Task: estimate the r²SCAN+rVV10 result for CsScGeCl6 (space group F-43m).
Answer: unit cell volume 1076 Å³, number of formula units Z 4 and volume per atom 29.89 Å³

Q: What does DFT (r2SCAN) give for PtLi$_{2}$F$_{6}$ (space group #136)?
A: The unit cell volume is 194.9 Å³ and the number of formula units Z is 2.

Q: What does r²SCAN+rVV10 give for monoclinic ZrO$_{2}$?
A: The unit cell volume is 140.2 Å³, the number of formula units Z is 4 and the volume per atom is 11.68 Å³.

Task: estimate the DFT (r2SCAN) result for MgCdS2 (space group P-4m2).
Answer: unit cell volume 95.92 Å³ and number of formula units Z 1

Q: What does DFT-PBE give for SnWO5 (space group I4mm)?
A: The unit cell volume is 267.7 Å³ and the number of atoms in the cell is 14.

Q: What does DFT (LDA) give for β-Ta$_{2}$H?
A: The unit cell volume (Z = 2) is 74.39 Å³.

Task: estimate the DFT (r2SCAN) result for BaPtSn2Sb (space group I4mm).
Answer: unit cell volume (Z = 2) 274.2 Å³

Q: What does DFT-PBEsol give for Fe4CoPtNi2 (space group P4/mmm)?
A: The unit cell volume (8 atoms) is 91.65 Å³.

Q: What does SevenNet-0+D3(BJ) (machine-learned potential) give for CaBaSe$_{2}$O$_{6}$ (space group #148)?
A: The unit cell volume (hexagonal axes) is 510.1 Å³ and the number of formula units Z is 3.

Q: What does SevenNet-l3i5+D3(BJ) (machine-learned potential) give for pyrochlore Sn$_{2}$Bi$_{2}$O$_{7}$?
A: The unit cell volume is 1219 Å³ and the number of formula units Z is 8.

Task: estimate the PET-OMat-S (machine-learned potential) result for TiV3 (space group Cmcm).
Answer: unit cell volume (16 atoms) 230.6 Å³ and volume per atom 14.41 Å³

Task: estimate the HSE06+D3(BJ) result for Ca$_{2}$GeI$_{6}$ (space group #166).
Answer: unit cell volume (hexagonal axes) 990.1 Å³ and number of formula units Z 3

Task: estimate the r²SCAN+rVV10 result for Ga$_{2}$K$_{2}$Sb$_{2}$O$_{7}$ (space group #164).
Answer: unit cell volume 230.1 Å³ and number of atoms in the cell 13

Task: estimate the PW91 result for willemite-II Si3N4 (space group I-43d).
Answer: unit cell volume (Z = 4) 276.4 Å³

Task: estimate the r²SCAN+rVV10 result for Mg$_{3}$SeS$_{2}$ (space group #71).
Answer: unit cell volume (Z = 2) 220.9 Å³

Q: What does DFT (r2SCAN) give for AuPdCuMg (space group #47)?
A: The unit cell volume is 59.59 Å³ and the number of formula units Z is 1.